DFT results

## Co1 Np1 S3 Tl1 [No. 63]
DFT-r2SCAN results
volume: 24 Å³ per atom

## Cu2 Ni2 Ti1 [No. 71]
DFT-r2SCAN results
density: 8.14 g/cm³

## α-quartz SiO2 [P3221], Hf on Si's site next to interstitial Cu
DFT-r2SCAN results
transition level above valence band (+2/+1): 0.59 eV

## Cd4Te3S [Amm2]
DFT-HSE06 results
calculated band gap: 1.3 eV

## Hf2 Se6 Ti1 [No. 12], ε_[010] = -1%, uniaxial
rev-vdW-DF2 results
volume: 24 Å³ per atom

## Ag1 Ga7 La2 [No. 115]
DFT-r2SCAN results
electrons per atom (filled shells, Ga 4s): 1.0
band centre from the Fermi level (filled shells, Ga 4s): -7.10 eV
electrons per atom (filled shells, Ga 4p): 2.1
band centre from the Fermi level (filled shells, Ga 4p): -3.67 eV

## Ti3CBi [Cmcm]
DFT-r2SCAN results
energy of formation: -0.6 eV per atom

## Ag1 Al1 Se1 Te1 [No. 9], hole transport
HSE06 with spin–orbit coupling results
highest power factor over relaxation time (with a coefficient of at least 100 microvolt per K, 300 K): 6.9 ×10¹⁰ W/(m K² s)